Calculated properties

r2SCAN+U+rVV10 predicts that ZnMn3O7 [R-3] has a B/G ratio of 2.35, a longitudinal wave velocity of 6.18 km s⁻¹, a sound velocity v_T (shear mode) of 3.22 km s⁻¹, an average acoustic velocity of 3.60 km s⁻¹, a Debye temperature (Θ_D) of 489 K and a κ_L,min of 1.5 W/mK.

r2SCAN gives hexagonal MgGa2P2 [No. 194] (remark: metallic, and in good metals electrons carry most of the heat) a B/G ratio of 1.56, a longitudinal wave velocity of 6.04 km s⁻¹, a sound velocity v_T (shear mode) of 3.55 km s⁻¹, an average acoustic velocity of 3.94 km s⁻¹, a Debye temperature (Θ_D) of 438 K and a κ_L,min of 1.0 W/mK.

r2SCAN predicts that BaSi2O5 [C2/c] has a B/G ratio of 1.63, a longitudinal wave velocity of 5.25 km s⁻¹, a sound velocity v_T (shear mode) of 3.05 km s⁻¹, an average acoustic velocity of 3.38 km s⁻¹, a Debye temperature (Θ_D) of 406 K and a κ_L,min of 1.0 W/mK.

r2SCAN gives hexagonal Sc4InSiC2 [No. 187] (remark: metallic, and in good metals electrons carry most of the heat) a B/G ratio of 1.51, a longitudinal wave velocity of 6.72 km s⁻¹, a sound velocity v_T (shear mode) of 3.98 km s⁻¹, an average acoustic velocity of 4.41 km s⁻¹, a Debye temperature (Θ_D) of 506 K and a κ_L,min of 1.2 W/mK.

r2SCAN predicts that tetragonal YFeNiP2 [No. 119] (remark: metallic, and in good metals electrons carry most of the heat) has a B/G ratio of 1.44, a longitudinal wave velocity of 6.61 km s⁻¹, a sound velocity v_T (shear mode) of 3.97 km s⁻¹, an average acoustic velocity of 4.39 km s⁻¹, a Debye temperature (Θ_D) of 541 K and a κ_L,min of 1.4 W/mK.

r2SCAN gives cubic NbCr4Al [No. 216] (remark: metallic, and in good metals electrons carry most of the heat) a B/G ratio of 2.24, a longitudinal wave velocity of 7.17 km s⁻¹, a sound velocity v_T (shear mode) of 3.80 km s⁻¹, an average acoustic velocity of 4.24 km s⁻¹, a Debye temperature (Θ_D) of 535 K and a κ_L,min of 1.5 W/mK.

r2SCAN+rVV10 gives Mg2Ga2S5 [P-3m1] a B/G ratio of 1.73, a longitudinal wave velocity of 5.08 km s⁻¹, a sound velocity v_T (shear mode) of 2.90 km s⁻¹, an average acoustic velocity of 3.23 km s⁻¹, a Debye temperature (Θ_D) of 354 K and a κ_L,min of 0.82 W/mK.

r2SCAN predicts that BaY2Ge3O10 [P21/m] has a B/G ratio of 2.62, a longitudinal wave velocity of 5.38 km s⁻¹, a sound velocity v_T (shear mode) of 2.71 km s⁻¹, an average acoustic velocity of 3.04 km s⁻¹, a Debye temperature (Θ_D) of 370 K and a κ_L,min of 1.0 W/mK.